Simulation summary

tin hafnium oxide (Sn2HfO4) (space group #135)
functional: DFT (PBEsol)
lowest optical-branch frequency at the BZ center (negative for an imaginary mode): 42.70 1/cm

silver zinc gallium selenide (AgZn2GaSe4) (space group #121), under uniaxial strain of +1.2% in the [110] direction
functional: DFT (r2SCAN)
lowest optical-branch frequency at the BZ center (negative for an imaginary mode): 45.99 1/cm

rock-salt TiN (space group Fm-3m), +2% biaxial strain in the (111) plane
functional: DFT (r2SCAN)
lowest optical-branch frequency at the BZ center (negative for an imaginary mode): 486.9 1/cm

silver gold aluminum oxide (AgAuAl2O4) (space group #187), pressurized to 10 GPa
functional: DFT (PBEsol)
lowest optical-branch frequency at the BZ center (negative for an imaginary mode): 51.21 1/cm
lattice thermal conductivity (κ_xx + κ_yy + κ_zz)/3 at room temperature: 56.11 W/(m K)
phonon thermal conductivity perpendicular to the c-axis at room temperature: 65.56 W/(m K)
c-axis lattice thermal conductivity at room temperature: 37.21 W/(m K)
directionally averaged lattice thermal conductivity at room temperature without isotope scattering: 56.53 W/(m K)

ordered In0.6Al0.4P0.6As0.4 (space group #44), under biaxial strain of +2% in the (001) plane
functional: DFT (PBEsol)
lowest optical-branch frequency at the BZ center (negative for an imaginary mode): 46.94 1/cm

intermetallic ZnNi2In (space group #25), constrained to the ZnPt2In lattice
functional: HSEsol
lowest optical-branch frequency at the BZ center (negative for an imaginary mode): 42.03 1/cm

NaInSnO4 (space group I-4)
functional: SevenNet-l3i5+D3(BJ) (machine-learned potential)
lowest optical-branch frequency at the BZ center (negative for an imaginary mode): 129.6 1/cm

tin arsenide (SnAs3) (space group #25)
functional: hybrid DFT (HSE06)
lowest optical-branch frequency at the BZ center (negative for an imaginary mode): -120.1 1/cm

MgCd2Zn2O5 (space group Imm2)
functional: PET-OMat-S (machine-learned potential)
lowest optical-branch frequency at the BZ center (negative for an imaginary mode): 55.76 1/cm
lattice thermal conductivity (κ_xx + κ_yy + κ_zz)/3 at room temperature: 14.29 W/(m K)
directionally averaged lattice thermal conductivity at room temperature without isotope scattering: 15.05 W/(m K)

potassium iridium telluride (KIrTe2) (space group #164)
functional: DFT (r2SCAN)
lowest optical-branch frequency at the BZ center (negative for an imaginary mode): 93.14 1/cm
lattice thermal conductivity (κ_xx + κ_yy + κ_zz)/3 at room temperature: 6.822 W/(m K)
phonon thermal conductivity perpendicular to the c-axis at room temperature: 9.310 W/(m K)
c-axis lattice thermal conductivity at room temperature: 1.848 W/(m K)
directionally averaged lattice thermal conductivity at room temperature without isotope scattering: 6.984 W/(m K)

La2ZnNiO6 (space group R-3)
functional: DFT (r2SCAN)
lowest optical-branch frequency at the BZ center (negative for an imaginary mode): 67.82 1/cm

manganese cobalt silicide (Mn2CoSi) (space group #216), constrained to the Mn2RuSi lattice
functional: DFT (r2SCAN)
remark: doubtful: a control may not isolate what it is meant to, or may not be quite as described
lowest optical-branch frequency at the BZ center (negative for an imaginary mode): 182.4 1/cm

Hg5Zn2Se7 (space group I-4m2)
functional: DFT (r2SCAN)
lowest optical-branch frequency at the BZ center (negative for an imaginary mode): 11.24 1/cm
lattice thermal conductivity (κ_xx + κ_yy + κ_zz)/3 at room temperature: 0.638 W/(m K)
phonon thermal conductivity perpendicular to the c-axis at room temperature: 0.755 W/(m K)
directionally averaged lattice thermal conductivity at room temperature without isotope scattering: 0.642 W/(m K)

intermetallic Ag3PdNi (space group #10), pressurized to 4 GPa
functional: DFT (r2SCAN)
remark: doubtful
lowest optical-branch frequency at the BZ center (negative for an imaginary mode): 14.73 1/cm

thallium indium sulfide (TlInS) (space group #63), under biaxial strain of -0.8% in the (001) plane
functional: DFT (PBEsol)
lowest optical-branch frequency at the BZ center (negative for an imaginary mode): 32.18 1/cm

Cd2La2CuAgP4 (space group #8), constrained to the Mg2La2CuAgP4 lattice
functional: DFT (PBEsol)
lowest optical-branch frequency at the BZ center (negative for an imaginary mode): 66.43 1/cm

intermetallic LaYPd2 (space group #123)
functional: DFT (PBEsol)
lowest optical-branch frequency at the BZ center (negative for an imaginary mode): 55.34 1/cm

silver indium ruthenium hydride (AgInRuH6) (space group #149)
functional: DFT (r2SCAN)
lowest optical-branch frequency at the BZ center (negative for an imaginary mode): 66.93 1/cm
direction-averaged optical dielectric constant: 7.502
n_avg (long-wavelength limit, mean over directions): 2.739

CuPdAg4 (space group Pmmm)
functional: DFT (r2SCAN)
lowest optical-branch frequency at the BZ center (negative for an imaginary mode): 52.34 1/cm

ordered Ga0.2Sc0.8N (space group #87)
functional: DFT (PBEsol)
lowest optical-branch frequency at the BZ center (negative for an imaginary mode): 105.1 1/cm

francium yttrium sulfide (FrYS2) (space group #194)
functional: DFT (r2SCAN)
lowest optical-branch frequency at the BZ center (negative for an imaginary mode): 35.94 1/cm
direction-averaged optical dielectric constant: 4.722
n_avg (long-wavelength limit, mean over directions): 2.173
birefringence (n_e − n_o): -0.080

Na2HI (space group #123)
functional: PBEsol+D3
lowest optical-branch frequency at the BZ center (negative for an imaginary mode): -162.1 1/cm
strong-absorption onset (α = 10 μm⁻¹): 3.462 eV
589 nm reflectivity: 11.72 %
index of refraction at 589 nm: 2.041
extinction coefficient k at 589 nm: 0.000
index of refraction at 193 nm: 1.991

cobalt(II) pyroarsenate (Co2As2O7) (space group #12), pressurized to 15 GPa
functional: hybrid DFT (HSE06)
remark: doubtful: the run may have ended in a false, metastable or unconverged electronic or spin state
lowest optical-branch frequency at the BZ center (negative for an imaginary mode): -513.1 1/cm

WZ gallium monoarsenide, under biaxial strain of -3% in the (11-20) plane
functional: DFT (PBEsol)
lowest optical-branch frequency at the BZ center (negative for an imaginary mode): 43.53 1/cm

HgZnCdSe3 (space group Cc), +1% uniaxial strain along [010]
functional: Stillinger-Weber (force field)
lowest optical-branch frequency at the BZ center (negative for an imaginary mode): 59.85 1/cm

intermetallic RuCoNiAl3 (space group #99)
functional: MACE-MPA-0 (machine-learned potential)
lowest optical-branch frequency at the BZ center (negative for an imaginary mode): 123.4 1/cm

K5H4F (space group #12)
functional: hybrid DFT (HSE06)
lowest optical-branch frequency at the BZ center (negative for an imaginary mode): 77.31 1/cm

copper mercury lead sulfide (Cu2HgPbS4) (space group #121), under biaxial strain of -1% in the (001) plane
functional: PET-OMat-S (machine-learned potential)
lowest optical-branch frequency at the BZ center (negative for an imaginary mode): 48.57 1/cm

CaMoO4 (space group P21/c)
functional: DFT (r2SCAN)
lowest optical-branch frequency at the BZ center (negative for an imaginary mode): 12.06 1/cm

K3H2F (space group #71), pressurized to 1.5 GPa
functional: MACE-MPA-0 (machine-learned potential)
lowest optical-branch frequency at the BZ center (negative for an imaginary mode): 97.42 1/cm

B4P3As (space group #160)
functional: DFT (r2SCAN)
lowest optical-branch frequency at the BZ center (negative for an imaginary mode): 143.7 1/cm
direction-averaged optical dielectric constant: 8.889
n_avg (long-wavelength limit, mean over directions): 2.982
birefringence (n_e − n_o): 0.011

LaHO2 (space group #11)
functional: DFT (PBEsol)
lowest optical-branch frequency at the BZ center (negative for an imaginary mode): -273.3 1/cm
direction-averaged optical dielectric constant: 3.961
n_avg (long-wavelength limit, mean over directions): 1.990
measured: refractive index 1.798 (at 589 nm, mean index, hydrothermally grown)